First-principles data

## CuTlPS₃ (P2₁/c, monoclinic)
r2SCAN results
formation energy relative to the convex hull: 0.0 meV atom⁻¹
cohesive energy Ec: 3.48 eV atom⁻¹
density: 4.77 g/cm3
formation energy per atom including spin-orbit coupling: -0.412 eV atom⁻¹

## Tl4Pr3DyS8 (R-3m)
r2SCAN+rVV10 results
remark: 4f levels left out
formation energy relative to the convex hull: 6 meV atom⁻¹
density: 6.26 g/cm3
formation energy per atom including spin-orbit coupling: -1.642 eV atom⁻¹

## SiO₂ (silica) (P2₁/c, monoclinic)
r2SCAN results
formation energy relative to the convex hull: 8 meV atom⁻¹
cohesive energy Ec: 6.46 eV atom⁻¹
density: 2.34 g/cm3
lab value: SiO2 (phase not stated): cohesive energy 1864.9 kJ/mol (enthalpy of atomisation at 298 K), density 2.6 g/cm³ (not fused silica)

## Ba3Sc2WO9 (P-3m1)
r2SCAN results
formation energy relative to the convex hull: 0.0 meV atom⁻¹
cohesive energy Ec: 6.51 eV atom⁻¹
density: 6.56 g/cm3
formation energy per atom including spin-orbit coupling: -3.322 eV atom⁻¹

## GaIn₂CeI₆ (R3, rhombohedral)
r2SCAN+U results
formation energy relative to the convex hull: 64 meV atom⁻¹
density: 4.34 g/cm3

## C₁₂H₁₆Cl₃Cu₃N₄ (P1̄, triclinic)
r2SCAN+rVV10 results
formation energy relative to the convex hull: 209 meV atom⁻¹
cohesive energy Ec: 4.52 eV atom⁻¹
density: 2.13 g/cm3

## BaSiO3 (P212121)
r2SCAN results
formation energy relative to the convex hull: 15 meV atom⁻¹
cohesive energy Ec: 6.27 eV atom⁻¹
density: 4.41 g/cm3
lab value: density 4.4 g/cm³ (given as specific gravity)

## inverse spinel copper(II) gallate (P4₁22, tetragonal)
r2SCAN results
formation energy relative to the convex hull: 41 meV atom⁻¹
cohesive energy Ec: 4.66 eV atom⁻¹
density: 6.19 g/cm3
lab value: CuGa2O4 (spinel, Fd-3m): density 6.17 g/cm³ (X-ray density)